Calculated properties

r²SCAN run on YHf2Ir2 (I4/mmm) finished: energy above hull (E_hull) = 38 meV atom⁻¹, cohesive energy per atom = 7.11 eV/atom, electronic DOS g(E_F) = 0.74 per eV per atom, band value of the electronic specific heat coefficient = 8.75 mJ/(mol K²), mass density = 12.73 g/cc, DFT+SOC formation energy = -0.903 eV/atom
r²SCAN run on trigonal La2YS3 (P-3m1, #164) finished: energy above hull (E_hull) = 3 meV atom⁻¹, cohesive energy per atom = 5.85 eV/atom, electronic DOS g(E_F) = 0.53 per eV per atom, band value of the electronic specific heat coefficient = 7.50 mJ/(mol K²), mass density = 5.34 g/cc
r²SCAN run on rhombohedral BaAu12Ga6 (R-3m, #166) finished: energy above hull (E_hull) = 79 meV atom⁻¹, cohesive energy per atom = 3.40 eV/atom, electronic DOS g(E_F) = 0.30 per eV per atom, band value of the electronic specific heat coefficient = 13.5 mJ/(mol K²), mass density = 13.14 g/cc, DFT+SOC formation energy = -0.237 eV/atom
r²SCAN run on tetragonal TiNb2Rh9 (P4/mmm, #123) finished: energy above hull (E_hull) = 0.0 meV atom⁻¹, cohesive energy per atom = 6.15 eV/atom, electronic DOS g(E_F) = 0.53 per eV per atom, band value of the electronic specific heat coefficient = 15.1 mJ/(mol K²), mass density = 11.24 g/cc
r²SCAN run on monoclinic EuTiV2O8 (C2, #5) finished: energy above hull (E_hull) = 23 meV atom⁻¹, cohesive energy per atom = 6.20 eV/atom, electronic DOS g(E_F) = 0.52 per eV per atom, band value of the electronic specific heat coefficient = 14.6 mJ/(mol K²), mass density = 4.26 g/cc
r²SCAN run on YAuSi (P-6m2) finished: energy above hull (E_hull) = 8 meV atom⁻¹, cohesive energy per atom = 4.98 eV/atom, electronic DOS g(E_F) = 0.49 per eV per atom, band value of the electronic specific heat coefficient = 3.42 mJ/(mol K²), mass density = 8.36 g/cc, DFT+SOC formation energy = -0.947 eV/atom
r²SCAN run on Y4Ni4In (C2/m) finished: energy above hull (E_hull) = 50 meV atom⁻¹, cohesive energy per atom = 4.58 eV/atom, electronic DOS g(E_F) = 0.74 per eV per atom, band value of the electronic specific heat coefficient = 15.75 mJ/(mol K²), mass density = 6.47 g/cc
r²SCAN run on orthorhombic ScHf2Co4Ge4 (Immm, #71) finished: energy above hull (E_hull) = 0.0 meV atom⁻¹, cohesive energy per atom = 5.22 eV/atom, electronic DOS g(E_F) = 0.58 per eV per atom, band value of the electronic specific heat coefficient = 15.0 mJ/(mol K²), mass density = 9.49 g/cc, DFT+SOC formation energy = -0.566 eV/atom
r²SCAN run on orthorhombic Nb6ZnIn (Cmmm, #65) finished: energy above hull (E_hull) = 49 meV atom⁻¹, cohesive energy per atom = 5.35 eV/atom, electronic DOS g(E_F) = 0.64 per eV per atom, band value of the electronic specific heat coefficient = 12.00 mJ/(mol K²), mass density = 8.58 g/cc
r²SCAN run on Y3Mg3RhAu2 (P-62m) finished: energy above hull (E_hull) = 21 meV atom⁻¹, cohesive energy per atom = 4.00 eV/atom, electronic DOS g(E_F) = 0.95 per eV per atom, band value of the electronic specific heat coefficient = 20.16 mJ/(mol K²), mass density = 6.99 g/cc, DFT+SOC formation energy = -0.717 eV/atom
r²SCAN run on hexagonal Zr2Mn4P3 (P-62m, #189) finished: energy above hull (E_hull) = 26 meV atom⁻¹, cohesive energy per atom = 4.73 eV/atom, electronic DOS g(E_F) = 0.44 per eV per atom, band value of the electronic specific heat coefficient = 9.27 mJ/(mol K²), mass density = 6.56 g/cc
r²SCAN run on tetragonal Ba2CaAu4Ga3 (P-4m2, #115) finished: energy above hull (E_hull) = 89 meV atom⁻¹, cohesive energy per atom = 3.49 eV/atom, electronic DOS g(E_F) = 0.55 per eV per atom, band value of the electronic specific heat coefficient = 12.9 mJ/(mol K²), mass density = 8.87 g/cc, DFT+SOC formation energy = -0.660 eV/atom
r²SCAN run on orthorhombic Sc2Co2Al (Cmmm, #65) finished: energy above hull (E_hull) = 112 meV atom⁻¹, cohesive energy per atom = 4.51 eV/atom, electronic DOS g(E_F) = 0.52 per eV per atom, band value of the electronic specific heat coefficient = 6.10 mJ/(mol K²), mass density = 4.71 g/cc
r2SCAN+rVV10 run on trigonal CaEuAu2Sb2 (P3m1, #156) finished: energy above hull (E_hull) = 1 meV atom⁻¹, cohesive energy per atom = 3.92 eV/atom, electronic DOS g(E_F) = 0.07 per eV per atom, band value of the electronic specific heat coefficient = 1.02 mJ/(mol K²), mass density = 9.06 g/cc, DFT+SOC formation energy = -0.953 eV/atom
r2SCAN+rVV10 run on hexagonal YbAgBi (P6_3mc, #186) finished: energy above hull (E_hull) = 16 meV atom⁻¹, cohesive energy per atom = 3.26 eV/atom, electronic DOS g(E_F) = 0.18 per eV per atom, band value of the electronic specific heat coefficient = 1.26 mJ/(mol K²), mass density = 10.66 g/cc, DFT+SOC formation energy = -0.568 eV/atom
r²SCAN run on Ca3Ni8Au (R3m) finished: energy above hull (E_hull) = 102 meV atom⁻¹, cohesive energy per atom = 4.03 eV/atom, electronic DOS g(E_F) = 0.71 per eV per atom, band value of the electronic specific heat coefficient = 19.9 mJ/(mol K²), mass density = 7.56 g/cc, DFT+SOC formation energy = -0.121 eV/atom